Simulation summary

PBEsol+DMFT gives B6Mo2Sc (space group P6/mmm, hexagonal) an electronic specific-heat coefficient γ of 12.879 mJ/(mol K²).

r2SCAN+rVV10 gives glassy 47.1Y2O3–52.9HfO2 (mol%) (remark: a learned potential made the glass) a phonon contribution to the entropy at 300 K of 2.57 k_B per atom and a zero-point vibrational energy (ZPVE) of 61.7 meV per atom.